{"compound": "La2Pt3ZnSn4", "space_group": "P-4m2", "method": "DFT-r2SCAN", "states at Fermi level with spin-orbit coupling [per eV per atom]": 0.37}
{"compound": "Ca2MgSn9", "space_group": "P4/mmm", "method": "DFT-r2SCAN", "states at Fermi level with spin-orbit coupling [per eV per atom]": 0.34}
{"compound": "Sc4HfPd5", "space_group": "P4/mmm", "method": "DFT-r2SCAN", "states at Fermi level with spin-orbit coupling [per eV per atom]": 0.72}
{"compound": "BiNb6S8", "space_group": "P-3", "method": "DFT-r2SCAN", "states at Fermi level with spin-orbit coupling [per eV per atom]": 0.20}
{"compound": "Ni2Pt9In", "space_group": "P4/mmm", "method": "DFT-r2SCAN", "states at Fermi level with spin-orbit coupling [per eV per atom]": 1.10}
{"compound": "Ni12GaSb3", "space_group": "P4/mmm", "method": "DFT-r2SCAN", "states at Fermi level with spin-orbit coupling [per eV per atom]": 0.54}
{"compound": "Ni2PtSi", "space_group": "I4/mcm", "method": "DFT-r2SCAN", "states at Fermi level with spin-orbit coupling [per eV per atom]": 0.26, "cohesive energy with spin-orbit coupling [eV/atom]": 5.21}
{"compound": "Sr6Zn2Bi", "space_group": "Immm", "method": "DFT-r2SCAN", "states at Fermi level with spin-orbit coupling [per eV per atom]": 0.57}
{"compound": "HfBi", "space_group": "P213", "method": "DFT-r2SCAN", "states at Fermi level with spin-orbit coupling [per eV per atom]": 0.42}
{"compound": "AuZnSb", "space_group": "F-43m", "method": "DFT-r2SCAN", "states at Fermi level with spin-orbit coupling [per eV per atom]": 0.25}
{"compound": "MnIrPd6", "space_group": "Fm-3m", "method": "DFT-r2SCAN", "states at Fermi level with spin-orbit coupling [per eV per atom]": 1.07}
{"compound": "AgNiAuO4", "space_group": "Imma", "method": "r2SCAN+U", "states at Fermi level with spin-orbit coupling [per eV per atom]": 0.37}
{"compound": "YPt4Cu", "space_group": "F-43m", "method": "DFT-r2SCAN", "states at Fermi level with spin-orbit coupling [per eV per atom]": 0.72, "cohesive energy with spin-orbit coupling [eV/atom]": 5.43}
{"compound": "AuSiTe", "space_group": "Pnma", "method": "r2SCAN+rVV10", "states at Fermi level with spin-orbit coupling [per eV per atom]": 0.21}
{"compound": "HfTiAu4", "space_group": "P4/mmm", "method": "DFT-r2SCAN", "states at Fermi level with spin-orbit coupling [per eV per atom]": 0.39}
{"compound": "ZrPtSb", "space_group": "Pnma", "method": "DFT-r2SCAN", "states at Fermi level with spin-orbit coupling [per eV per atom]": 0.70}
{"compound": "BaAu2Al", "space_group": "P63/mmc", "method": "DFT-r2SCAN", "states at Fermi level with spin-orbit coupling [per eV per atom]": 0.40}
{"compound": "BiRhSbO6", "space_group": "P-31c", "method": "DFT-r2SCAN", "states at Fermi level with spin-orbit coupling [per eV per atom]": 0.53}